DFT results

SnZnSeTe [Pm, monoclinic] was studied in DFT-HSE06, where its lowest zone-centre optic mode frequency (negative when imaginary) equals 40.25 cm⁻¹.

ZrWMoN2 [Cc] was studied in DFT-PBEsol, where its lowest zone-centre optic mode frequency (negative when imaginary) equals 132.6 cm⁻¹, its EPC constant λ equals 0.527 and its electron mean free path at 300 K equals 3.527 nm.

Within DFT-r2SCAN, HgGa4Sb4S [R3m, rhombohedral] is found to have a lowest zone-centre optic mode frequency (negative when imaginary) of 22.04 cm⁻¹.

Within DFT-HSE06, β-Sn [I41/amd] (+1.6% biaxial strain in the (100) plane, other dimensions held) is found to have a lowest zone-centre optic mode frequency (negative when imaginary) of 46.13 cm⁻¹.

Within DFT-PBEsol, BeCdSSe [Pmm2, orthorhombic] is found to have a lowest zone-centre optic mode frequency (negative when imaginary) of 82.35 cm⁻¹, a mean electronic dielectric constant ε_∞ of 6.563 and a n_∞ (orientational average) of 2.562.

intermetallic Ru2Cu2Zn3Cd [Fmmm, orthorhombic] (under biaxial strain of +2% in the (001) plane) was studied in DFT-r2SCAN, where its lowest zone-centre optic mode frequency (negative when imaginary) equals 59.90 cm⁻¹.

Ba2SrB2O6 [C2/m] was studied in DFT-r2SCAN, where its lowest zone-centre optic mode frequency (negative when imaginary) equals 80.43 cm⁻¹.

Within PET-OMAD-S+D3(BJ) (machine-learned potential), Li4HCl2Br [P2/m, monoclinic] is found to have a lowest zone-centre optic mode frequency (negative when imaginary) of 36.39 cm⁻¹.

Within SevenNet-0 (machine-learned potential), ScSn3C3N [Pm, monoclinic] is found to have a lowest zone-centre optic mode frequency (negative when imaginary) of 91.77 cm⁻¹.

intermetallic Au2In [Fd-3m, cubic] was studied in HISS, where its lowest zone-centre optic mode frequency (negative when imaginary) equals -54.42 cm⁻¹.

Within DFT-PBEsol, Pb4CdTeSe4 [I4/m, tetragonal] is found to have a lowest zone-centre optic mode frequency (negative when imaginary) of 35.83 cm⁻¹.

intermetallic FePd5 [P-62m, hexagonal] was studied in DFT-PBEsol, where its lowest zone-centre optic mode frequency (negative when imaginary) equals 109.4 cm⁻¹.